HSE06 run on cubic BaSnO3 [Pm-3m] finished: calculated bandgap energy = 2.51 eV [expt.: band gap 3.0 eV]
HSE06 run on SrIrF6 [C2/m] finished: calculated bandgap energy = 2.16 eV
HSE06 run on Ga4SrBaO8 [No. 1], on the lattice of BaSrAl4O8 finished: calculated bandgap energy = 4.97 eV
GLLB-SC run on ZnWO4 [P2/c], at 5 GPa finished: calculated bandgap energy = 4.89 eV